Calculated properties

Sr₃MoO₆ (R3̄, #148)
functional: r²SCAN
volume of the unit cell (hexagonal axes, Z = 3): 445.8 Å³
volume per atom: 14.86 Å³

CaIr2Al3 (Cmcm)
functional: r²SCAN
volume of the unit cell (Z = 4): 434.9 Å³

Sr₂CdCu (R3m, #160)
functional: vdW-DF3-opt1
volume of the unit cell (hexagonal axes, Z = 3): 404.7 Å³
volume per atom: 33.72 Å³

MgSnSi₂O₇ (C2, #5)
functional: rigid-ion Morse (force field)
volume of the unit cell (22 atoms): 253.9 Å³
volume per atom: 11.54 Å³

Cd2HgZnTeSe2S (Pm)
functional: HSE06
volume of the unit cell (8 atoms): 223.9 Å³
volume per atom: 27.99 Å³

Ta₄N₂PAs (P6̄m2, #187)
functional: PBEsol
volume of the unit cell: 107.2 Å³
number of atoms in the cell: 8

V₂Mn₃CoSi₂ (R3m, #160)
functional: r²SCAN
volume of the unit cell (hexagonal axes): 263.0 Å³
number of atoms in the cell: 24

LiBa2AlS4 (P21/m)
functional: r2SCAN+D4
volume of the unit cell (16 atoms): 395.3 Å³